Computed values

* Zn<sub>3</sub>(HPO<sub>4</sub>)(SeO<sub>3</sub>)<sub>2</sub>·H<sub>2</sub>O (1 -1 0) surface (space group P-1), O-terminated, with a half-occupied layer of O, a half-occupied layer of Se, H, a half-occupied layer of O, ZnSe, O and O beneath, from the bulk band edges: DFT-HSE06 surface ionization energy 8.7 eV
* Sb<sub>3</sub>O<sub>4</sub>F (space group P2/c): DFT-r2SCAN E<sub>hull</sub> 15 meV/atom, E<sub>coh</sub> per atom 4.06 eV per atom, ρ 5.64 g/cm^3, DFT+SOC formation energy -1.566 eV per atom